Calculations on ErNiSi3 (No. 65) with r²SCAN yield a σ_abs/V for a small spherical nanoparticle in water at λ = 400–700 nm of 12 μm²/μm³ and a σ_abs/V for a small spherical nanoparticle in water at λ = 700–1350 nm of 5.5 μm²/μm³. With r²SCAN, we obtain for Pd2PtAg (R-3m) a σ_abs/V for a small spherical nanoparticle in water at λ = 400–700 nm of 17 μm²/μm³ and a σ_abs/V for a small spherical nanoparticle in water at λ = 700–1350 nm of 3.5 μm²/μm³. Calculations on AsSe (No. 51) with r2SCAN+rVV10 yield a σ_abs/V for a small spherical nanoparticle in water at λ = 400–700 nm of 17 μm²/μm³ and a σ_abs/V for a small spherical nanoparticle in water at λ = 700–1350 nm of 2.1 μm²/μm³. Calculations on Ca5Sn3 (No. 140) with r²SCAN yield a σ_abs/V for a small spherical nanoparticle in water at λ = 400–700 nm of 17 μm²/μm³ and a σ_abs/V for a small spherical nanoparticle in water at λ = 700–1350 nm of 2.5 μm²/μm³. With r²SCAN, we obtain for Sc5Mg2Pd2Ag (No. 127) a σ_abs/V for a small spherical nanoparticle in water at λ = 400–700 nm of 25 μm²/μm³ and a σ_abs/V for a small spherical nanoparticle in water at λ = 700–1350 nm of 6.8 μm²/μm³. With r²SCAN, we obtain for Hf2CuAl3 (No. 194) a σ_abs/V for a small spherical nanoparticle in water at λ = 400–700 nm of 13 μm²/μm³ and a σ_abs/V for a small spherical nanoparticle in water at λ = 700–1350 nm of 5.1 μm²/μm³. With r²SCAN, we obtain for PdTe (No. 225) a σ_abs/V for a small spherical nanoparticle in water at λ = 400–700 nm of 35 μm²/μm³ and a σ_abs/V for a small spherical nanoparticle in water at λ = 700–1350 nm of 0.91 μm²/μm³. Calculations on LaPt2Zn3 (P6/mmm) with r²SCAN yield a σ_abs/V for a small spherical nanoparticle in water at λ = 400–700 nm of 26 μm²/μm³ and a σ_abs/V for a small spherical nanoparticle in water at λ = 700–1350 nm of 4.3 μm²/μm³. Calculations on Fe5B3 (No. 140) with r²SCAN yield a σ_abs/V for a small spherical nanoparticle in water at λ = 400–700 nm of 16 μm²/μm³ and a σ_abs/V for a small spherical nanoparticle in water at λ = 700–1350 nm of 5.4 μm²/μm³. With r²SCAN, we obtain for MgCu5 (No. 155) a σ_abs/V for a small spherical nanoparticle in water at λ = 400–700 nm of 23 μm²/μm³ and a σ_abs/V for a small spherical nanoparticle in water at λ = 700–1350 nm of 2.2 μm²/μm³. Calculations on Ca5YZn6 (Cmmm) with r²SCAN yield a σ_abs/V for a small spherical nanoparticle in water at λ = 400–700 nm of 26 μm²/μm³ and a σ_abs/V for a small spherical nanoparticle in water at λ = 700–1350 nm of 8.3 μm²/μm³. Calculations on MnAgZn2 (No. 225) with r²SCAN yield a σ_abs/V for a small spherical nanoparticle in water at λ = 400–700 nm of 26 μm²/μm³ and a σ_abs/V for a small spherical nanoparticle in water at λ = 700–1350 nm of 4.0 μm²/μm³. Calculations on Pd2AgGe4 (R-3m) with r²SCAN yield a σ_abs/V for a small spherical nanoparticle in water at λ = 400–700 nm of 15 μm²/μm³ and a σ_abs/V for a small spherical nanoparticle in water at λ = 700–1350 nm of 3.3 μm²/μm³. With r²SCAN, we obtain for Hf4AlSi (No. 97) a σ_abs/V for a small spherical nanoparticle in water at λ = 400–700 nm of 14 μm²/μm³ and a σ_abs/V for a small spherical nanoparticle in water at λ = 700–1350 nm of 6.2 μm²/μm³. With r²SCAN, we obtain for NiRu3Al4 (No. 47) a σ_abs/V for a small spherical nanoparticle in water at λ = 400–700 nm of 20 μm²/μm³ and a σ_abs/V for a small spherical nanoparticle in water at λ = 700–1350 nm of 9.2 μm²/μm³. Calculations on V4Zn (No. 139) with r²SCAN yield a σ_abs/V for a small spherical nanoparticle in water at λ = 400–700 nm of 12 μm²/μm³ and a σ_abs/V for a small spherical nanoparticle in water at λ = 700–1350 nm of 4.2 μm²/μm³. With r²SCAN, we obtain for NiPdZnAl (No. 99) a σ_abs/V for a small spherical nanoparticle in water at λ = 400–700 nm of 28 μm²/μm³ and a σ_abs/V for a small spherical nanoparticle in water at λ = 700–1350 nm of 5.6 μm²/μm³. Calculations on Y2Ni2Zn15 (No. 166) with r²SCAN yield a σ_abs/V for a small spherical nanoparticle in water at λ = 400–700 nm of 16 μm²/μm³ and a σ_abs/V for a small spherical nanoparticle in water at λ = 700–1350 nm of 4.4 μm²/μm³. With r²SCAN, we obtain for YIrAs (No. 109) a σ_abs/V for a small spherical nanoparticle in water at λ = 400–700 nm of 18 μm²/μm³ and a σ_abs/V for a small spherical nanoparticle in water at λ = 700–1350 nm of 6.8 μm²/μm³. With r²SCAN, we obtain for Ta2AuC (No. 166) a σ_abs/V for a small spherical nanoparticle in water at λ = 400–700 nm of 14 μm²/μm³ and a σ_abs/V for a small spherical nanoparticle in water at λ = 700–1350 nm of 5.3 μm²/μm³. Calculations on PdAu2Zn8 (No. 44) with r²SCAN yield a σ_abs/V for a small spherical nanoparticle in water at λ = 400–700 nm of 13 μm²/μm³ and a σ_abs/V for a small spherical nanoparticle in water at λ = 700–1350 nm of 3.2 μm²/μm³. Calculations on YRhSbO (P4/nmm) with r²SCAN yield a σ_abs/V for a small spherical nanoparticle in water at λ = 400–700 nm of 14 μm²/μm³ and a σ_abs/V for a small spherical nanoparticle in water at λ = 700–1350 nm of 6.9 μm²/μm³. With r²SCAN, we obtain for MnRhAs (No. 189) a σ_abs/V for a small spherical nanoparticle in water at λ = 400–700 nm of 13 μm²/μm³ and a σ_abs/V for a small spherical nanoparticle in water at λ = 700–1350 nm of 5.3 μm²/μm³. With r²SCAN, we obtain for C15 HfZn2 a σ_abs/V for a small spherical nanoparticle in water at λ = 400–700 nm of 21 μm²/μm³ and a σ_abs/V for a small spherical nanoparticle in water at λ = 700–1350 nm of 4.8 μm²/μm³. With r²SCAN, we obtain for Ta3Ru (No. 223) a σ_abs/V for a small spherical nanoparticle in water at λ = 400–700 nm of 8.1 μm²/μm³ and a σ_abs/V for a small spherical nanoparticle in water at λ = 700–1350 nm of 3.4 μm²/μm³. Calculations on Ca4PdAu3 (No. 25) with r²SCAN yield a σ_abs/V for a small spherical nanoparticle in water at λ = 400–700 nm of 30 μm²/μm³ and a σ_abs/V for a small spherical nanoparticle in water at λ = 700–1350 nm of 8.5 μm²/μm³. With r²SCAN, we obtain for Ca2LaRh9 (No. 166) a σ_abs/V for a small spherical nanoparticle in water at λ = 400–700 nm of 13 μm²/μm³ and a σ_abs/V for a small spherical nanoparticle in water at λ = 700–1350 nm of 3.4 μm²/μm³. Calculations on PtAuTe4 (No. 12) with r2SCAN+rVV10 yield a σ_abs/V for a small spherical nanoparticle in water at λ = 400–700 nm of 17 μm²/μm³ and a σ_abs/V for a small spherical nanoparticle in water at λ = 700–1350 nm of 2.8 μm²/μm³. With r²SCAN, we obtain for LaScZrIr2 (No. 119) a σ_abs/V for a small spherical nanoparticle in water at λ = 400–700 nm of 14 μm²/μm³ and a σ_abs/V for a small spherical nanoparticle in water at λ = 700–1350 nm of 5.8 μm²/μm³. With r2SCAN+rVV10, we obtain for AuScSnTe3 (No. 63) a σ_abs/V for a small spherical nanoparticle in water at λ = 400–700 nm of 9.7 μm²/μm³ and a σ_abs/V for a small spherical nanoparticle in water at λ = 700–1350 nm of 1.7 μm²/μm³. With r²SCAN, we obtain for PaCoGeH (P-6m2) a σ_abs/V for a small spherical nanoparticle in water at λ = 400–700 nm of 13 μm²/μm³ and a σ_abs/V for a small spherical nanoparticle in water at λ = 700–1350 nm of 2.9 μm²/μm³. Calculations on USiSe (I4/mmm) with r²SCAN yield a σ_abs/V for a small spherical nanoparticle in water at λ = 400–700 nm of 13 μm²/μm³ and a σ_abs/V for a small spherical nanoparticle in water at λ = 700–1350 nm of 7.1 μm²/μm³.